DFT results

| Compound | Method | Result |
|---|---|---|
| 1L-WSeS/1L-MoxW1−xSe2 (x = 0.25) | r2SCAN+rVV10 | interlayer binding energy per unit area 17.56 meV/Å^2; interlayer distance d 3.463 Å; interfacial dipole 0.032 eV |
| MgI2 on WS2 | r2SCAN+rVV10 | interlayer binding energy per unit area 12.4 meV/Å^2; interlayer distance d 3.70 Å; interfacial dipole -0.0817 eV |
| 1L-BiOI/1L-GeI2 | r2SCAN+rVV10 | interlayer binding energy per unit area 10.47 meV/Å^2; interlayer distance d 3.761 Å |
| 1L-ZrSe2/1L-WTeS | r2SCAN+rVV10 | interlayer binding energy per unit area 15.64 meV/Å^2; interlayer distance d 3.373 Å; interfacial dipole 0.035 eV |
| 1L-WSe2/1L-HfNCl | r2SCAN+rVV10 | interlayer binding energy per unit area 14.8 meV/Å^2; interlayer distance d 3.52 Å; interfacial dipole 0.0706 eV |
| 1L-InOCl/1L-SnS | r2SCAN+rVV10 | interlayer binding energy per unit area 10.8 meV/Å^2; interlayer distance d 3.41 Å; interfacial dipole 0.00807 eV |
| 1L-MoSeTe/1L-MoxW1−xS2 (x = 0.75) | r2SCAN+rVV10 | interlayer binding energy per unit area 17.65 meV/Å^2; interlayer distance d 3.658 Å; interfacial dipole -0.11 eV |
| arsenene on MoS2 | r2SCAN+rVV10 | interlayer binding energy per unit area 14.37 meV/Å^2; interlayer distance d 3.535 Å; interfacial dipole -0.05 eV |
| 1L-MoSSe/1L-ZrSe2 | r2SCAN+rVV10 | interlayer binding energy per unit area 15.8 meV/Å^2; interlayer distance d 3.45 Å; interfacial dipole -0.0918 eV |
| 1L-Ca(OH)2/1L-SnS2 | r2SCAN+rVV10 | interlayer binding energy per unit area 11.6 meV/Å^2; interlayer distance d 2.33 Å; interfacial dipole -0.166 eV |